Calculated properties

Ca3MnO4 [Cmmm, #65] / r²SCAN+U / me* (DOS): 0.98 m₀ / effective density of states for electrons at T = 300 K: 2.4e+19 per cm³ / energy distance to the next-lowest conduction band with the same spin orientation: 0.05 eV / mh: 2.4 m₀ / hole density-of-states effective mass: 11 m₀ / VB effective density of states at 300 K: 9.4e+20 per cm³
K5ThF9 [Cmc2_1, #36] / r2SCAN meta-GGA / me* (DOS): 0.60 m₀ / effective density of states for electrons at T = 300 K: 1.2e+19 per cm³ / gap to the next-higher conduction band: 0.30 eV / hole density-of-states effective mass: 29 m₀ / VB effective density of states at 300 K: 3.8e+21 per cm³ / energy separation between the two highest valence bands: 0.00 eV